{"compound": "BaMgF4 (barium magnesium fluoride)", "space_group": "No. 36", "system": "p-type carriers", "method": "HSE06 + spin-orbit coupling", "remark": "The holes are so heavy that they may hop rather than move in bands, which the calculation assumes", "thermopower S with 1e+18 carriers/cm³ at 900 K [μV K⁻¹]": 926, "thermopower S with 1e+19 carriers/cm³ at 900 K [μV K⁻¹]": 728, "thermopower S with 1e+20 carriers/cm³ at 900 K [μV K⁻¹]": 530, "thermopower S with 1e+21 carriers/cm³ at 900 K [μV K⁻¹]": 331}